Simulation summary

With DFT (LDA), we obtain for spinel CdIn2Se4 (space group Fd-3m) a unit cell volume (56 atoms) of 1451 Å³ and a volume per atom of 25.91 Å³. With DFT-r2SCAN, we obtain for cubic Hf3 Ir1 (space group #223) a unit cell volume of 152.2 Å³ and a number of formula units Z of 2. Calculations on monoclinic Al3 Ga1 Ge4 Se4 (space group #12) with DFT (LDA) yield a unit cell volume of 1121 Å³ and a number of atoms in the cell of 48. Calculations on trigonal Cd1 Cl6 Na1 Pu1 (space group #163) with r²SCAN+rVV10 yield a unit cell volume of 483.7 Å³ and a number of atoms in the cell of 18. Calculations on cubic Cu1 Pd1 Sc1 Zn1 (space group #216) with HSE03+SOC yield a unit cell volume (Z = 4) of 250.1 Å³. With PET-OMAD-S (machine-learned potential), we obtain for LaSbO3 (space group R3m) a unit cell volume (hexagonal axes) of 316.7 Å³, a number of atoms in the cell of 15 and a volume per atom of 21.12 Å³. With r²SCAN+U, we obtain for Li4V7O12 (space group C2/m) a unit cell volume (Z = 2) of 438.4 Å³. Calculations on monoclinic Ba1 Cs2 O7 P2 (space group #14) with r²SCAN+rVV10 yield a unit cell volume (Z = 4) of 877.4 Å³. With BEEF-vdW, we obtain for orthorhombic Ag1 Pd1 Sc1 (space group #42) a unit cell volume of 221.8 Å³ and a number of atoms in the cell of 12. With r²SCAN+U+rVV10, we obtain for TlSrMnI5 (space group C2/c) a unit cell volume of 1417 Å³ and a number of formula units Z of 4. With DFT-r2SCAN, we obtain for InZrTe2 (space group R-3m) a unit cell volume (hexagonal axes, Z = 3) of 357.2 Å³. Calculations on cubic Bi1 In4 Sb3 (space group #215) with DFT-r2SCAN yield a unit cell volume (Z = 1) of 288.4 Å³. Calculations on tetragonal Cr1 Cu3 La2 P4 (space group #115) with MS1 yield a unit cell volume (10 atoms) of 170.5 Å³ and a volume per atom of 17.05 Å³. Calculations on Sr2MnGaO5 (space group P4/mmm) with r²SCAN+U yield a unit cell volume of 114.5 Å³ and a number of atoms in the cell of 9. With DFT (LDA), we obtain for tetragonal Ag1 In3 (space group #139) a unit cell volume (8 atoms) of 174.9 Å³. With PET-OMat-S (machine-learned potential), we obtain for cubic Cs2 F6 K1 Sb1 (space group #225) a unit cell volume of 897.3 Å³ and a number of atoms in the cell of 40. Calculations on cubic F6 Lu1 Mg1 Rb1 (space group #216) with r²SCAN+rVV10 yield a unit cell volume of 561.2 Å³ and a number of formula units Z of 4. Calculations on ZnHgTe2 (space group P-4m2) with PET-OMAD-S (machine-learned potential) yield a unit cell volume of 124.6 Å³ and a number of formula units Z of 1. Calculations on monoclinic Cd1 Hg2 In3 S3 Sb3 (space group #8) with AM05 yield a unit cell volume (Z = 2) of 737.0 Å³. Calculations on tetragonal Ir1 Rh1 Sn1 Ti1 (space group #119) with DFT-PBEsol yield a unit cell volume (Z = 2) of 123.0 Å³. With DFT-r2SCAN, we obtain for trigonal As1 Cs1 Sc2 Te3 Th1 (space group #164) a unit cell volume (Z = 2) of 496.0 Å³. With DFT-PBEsol, we obtain for monoclinic Ba2 Ca4 Se1 Te5 (space group #12) a unit cell volume of 808.2 Å³, a number of formula units Z of 2 and a volume per atom of 33.67 Å³. With DFT-PBEsol, we obtain for trigonal Au1 Cu2 In3 (space group #164) a unit cell volume (Z = 2) of 233.1 Å³ and a volume per atom of 19.43 Å³. Calculations on Ru7Rh (space group P-6m2) with DFT-PBEsol yield a unit cell volume of 106.7 Å³ and a number of formula units Z of 1.